| formula | symmetry | method | smallest principal value of the phonon-limited resistivity tensor at 300 K [μΩ cm] | maximum-to-minimum directional resistivity ratio | Ziman resistivity ρ$_{e}$-ph at T = 77 K [μΩ cm] | temperature coefficient of the phonon-limited resistivity at 300 K [% per K] | Drude scattering time τ at 300 K [fs] | Drude plasma frequency ω$_{p}$ from PBEsol [eV] |
|---|---|---|---|---|---|---|---|---|
| V$_{3}$W$_{5}$ | P4/mmm | GGA-PBEsol | 4.26 | 1.23 | 0.49 | 0.389 | 21.6 | 7.06 |